Calculated properties

Sb in P6$_3$/mmc
functional: HSE06
remark: doubtful: it relaxed to a cell whose proportions differ from the given one's by over 8%
volume of the unit cell: 52.87 Å³
number of atoms in the cell: 2

ordered Sb$_2$S$_{0.5}$Te$_{2.5}$ in C2/m
functional: HSE06+D3
cell volume: 616.8 Å³
number of atoms in the cell: 20
volume per atom: 30.84 Å³